Calculated properties

Formula, Space group, Method, Result
ScCuS2(01-12) slab, P3m1, r²SCAN+rVV10, surface semilocal ionization energy 5.05 eV; E_vac − E_CBM (semilocal DFT) 4.00 eV
Li2BC, R3m, PBEsol with the coupling to phonons, electronic specific heat coefficient γ 1.83 mJ/(mol K²)
TaTiN2, P-3m1, PBEsol, compression modulus 313 GPa
CdCa2As2, Cmc21, r²SCAN, electronic dielectric constant 9.22
Al2CuAu, P3m1, PET-MAD-S 1.6 (machine-learned potential), lowest optical-branch frequency at the BZ center (negative for an imaginary mode) 77.65 cm-1
AuK2As, P-3m1, r²SCAN+rVV10, total magnetic moment per atom 0.00 μB per atom
double perovskite OsNiCa2O6, -, r²SCAN, V/N 11.2 Å³/atom
YScN2, P-4m2, LDA, lowest optical-branch frequency at the BZ center (negative for an imaginary mode) 208.1 cm-1